Computed values

GeO8Y4 (Pnma, no. 62)
functional: DFT (r2SCAN)
isochoric heat capacity (50 K): 34 J/(mol K)
isochoric heat capacity (100 K): 103 J/(mol K)
isochoric heat capacity (200 K): 202 J/(mol K)
isochoric heat capacity (298 K): 252 J/(mol K)
isochoric heat capacity (600 K): 302 J/(mol K)
isochoric heat capacity (1000 K): 316 J/(mol K)

marcasite-type NiSe2 (Pnnm, no. 58)
functional: DFT (r2SCAN)
isochoric heat capacity (50 K): 20.4 J/(mol K)
isochoric heat capacity (100 K): 48.9 J/(mol K)
isochoric heat capacity (200 K): 66.6 J/(mol K)
isochoric heat capacity (298 K): 70.8 J/(mol K)
isochoric heat capacity (600 K): 73.8 J/(mol K)
isochoric heat capacity (1000 K): 74.4 J/(mol K)
experiment: NiSe2 (Pa-3): heat capacity = 18.04 cal/(mol K) (298 K)

Bi2MgPtO6 (P21/c)
functional: DFT (r2SCAN)
isochoric heat capacity (50 K): 40 J/(mol K)
isochoric heat capacity (100 K): 89 J/(mol K)
isochoric heat capacity (200 K): 163 J/(mol K)
isochoric heat capacity (298 K): 200 J/(mol K)
isochoric heat capacity (600 K): 235 J/(mol K)
isochoric heat capacity (1000 K): 244 J/(mol K)

AlCr4CuTe8 (F-43m, no. 216)
functional: r2SCAN+rVV10
isochoric heat capacity (50 K): 122 J/(mol K)
isochoric heat capacity (100 K): 234 J/(mol K)
isochoric heat capacity (200 K): 311 J/(mol K)
isochoric heat capacity (298 K): 330 J/(mol K)
isochoric heat capacity (600 K): 344 J/(mol K)
isochoric heat capacity (1000 K): 347 J/(mol K)

Br6Eu4O (P6_3mc, no. 186)
functional: r2SCAN+rVV10
isochoric heat capacity (50 K): 143 J/(mol K)
isochoric heat capacity (100 K): 217 J/(mol K)
isochoric heat capacity (200 K): 254 J/(mol K)
isochoric heat capacity (298 K): 264 J/(mol K)
isochoric heat capacity (600 K): 272 J/(mol K)
isochoric heat capacity (1000 K): 274 J/(mol K)

Gd6BiO12 (R-3)
functional: DFT (r2SCAN)
isochoric heat capacity (50 K): 76 J/(mol K)
isochoric heat capacity (100 K): 186 J/(mol K)
isochoric heat capacity (200 K): 331 J/(mol K)
isochoric heat capacity (298 K): 395 J/(mol K)
isochoric heat capacity (600 K): 452 J/(mol K)
isochoric heat capacity (1000 K): 466 J/(mol K)

BBi3O9Te (P6_3, no. 173)
functional: DFT (r2SCAN)
isochoric heat capacity (50 K): 63 J/(mol K)
isochoric heat capacity (100 K): 129 J/(mol K)
isochoric heat capacity (200 K): 213 J/(mol K)
isochoric heat capacity (298 K): 260 J/(mol K)
isochoric heat capacity (600 K): 318 J/(mol K)
isochoric heat capacity (1000 K): 336 J/(mol K)

HORb (Cmc2_1, no. 36)
functional: DFT (r2SCAN)
isochoric heat capacity (50 K): 21.9 J/(mol K)
isochoric heat capacity (100 K): 37.2 J/(mol K)
isochoric heat capacity (200 K): 47.4 J/(mol K)
isochoric heat capacity (298 K): 53.1 J/(mol K)
isochoric heat capacity (600 K): 61.5 J/(mol K)
isochoric heat capacity (1000 K): 65.7 J/(mol K)

BaBi2O6Sr (P2_1, no. 4)
functional: DFT (r2SCAN)
isochoric heat capacity (50 K): 61 J/(mol K)
isochoric heat capacity (100 K): 124 J/(mol K)
isochoric heat capacity (200 K): 191 J/(mol K)
isochoric heat capacity (298 K): 218 J/(mol K)
isochoric heat capacity (600 K): 240 J/(mol K)
isochoric heat capacity (1000 K): 246 J/(mol K)

BC4NaO8 (Cmcm, no. 63)
functional: DFT (r2SCAN)
isochoric heat capacity (50 K): 42 J/(mol K)
isochoric heat capacity (100 K): 88 J/(mol K)
isochoric heat capacity (200 K): 147 J/(mol K)
isochoric heat capacity (298 K): 192 J/(mol K)
isochoric heat capacity (600 K): 272 J/(mol K)
isochoric heat capacity (1000 K): 314 J/(mol K)

B4O14Sr5Te (P4/mnc, no. 128)
functional: DFT (r2SCAN)
isochoric heat capacity (50 K): 91 J/(mol K)
isochoric heat capacity (100 K): 197 J/(mol K)
isochoric heat capacity (200 K): 331 J/(mol K)
isochoric heat capacity (298 K): 410 J/(mol K)
isochoric heat capacity (600 K): 521 J/(mol K)
isochoric heat capacity (1000 K): 566 J/(mol K)

Ni4O8Zn (R-3m, no. 166)
functional: r2SCAN+U
isochoric heat capacity (50 K): 21 J/(mol K)
isochoric heat capacity (100 K): 65 J/(mol K)
isochoric heat capacity (200 K): 162 J/(mol K)
isochoric heat capacity (298 K): 226 J/(mol K)
isochoric heat capacity (600 K): 294 J/(mol K)
isochoric heat capacity (1000 K): 313 J/(mol K)

Rb3PO4 (Pnma)
functional: DFT (r2SCAN)
isochoric heat capacity (50 K): 64.0 J/(mol K)
isochoric heat capacity (100 K): 104.0 J/(mol K)
isochoric heat capacity (200 K): 136.0 J/(mol K)
isochoric heat capacity (298 K): 155.2 J/(mol K)
isochoric heat capacity (600 K): 182.4 J/(mol K)
isochoric heat capacity (1000 K): 192.8 J/(mol K)

Pb6LaO7Br (Cmcm)
functional: r2SCAN+rVV10
isochoric heat capacity (50 K): 132 J/(mol K)
isochoric heat capacity (100 K): 213 J/(mol K)
isochoric heat capacity (200 K): 297 J/(mol K)
isochoric heat capacity (298 K): 332 J/(mol K)
isochoric heat capacity (600 K): 362 J/(mol K)
isochoric heat capacity (1000 K): 369 J/(mol K)

S3Sc2 (R-3, no. 148)
functional: DFT (r2SCAN)
isochoric heat capacity (50 K): 18.0 J/(mol K)
isochoric heat capacity (100 K): 58.0 J/(mol K)
isochoric heat capacity (200 K): 99.0 J/(mol K)
isochoric heat capacity (298 K): 112.0 J/(mol K)
isochoric heat capacity (600 K): 121.5 J/(mol K)
isochoric heat capacity (1000 K): 123.5 J/(mol K)

BaDyFe4O7 (P1)
functional: r2SCAN+U
isochoric heat capacity (50 K): 65 J/(mol K)
isochoric heat capacity (100 K): 136 J/(mol K)
isochoric heat capacity (200 K): 225 J/(mol K)
isochoric heat capacity (298 K): 268 J/(mol K)
isochoric heat capacity (600 K): 307 J/(mol K)
isochoric heat capacity (1000 K): 318 J/(mol K)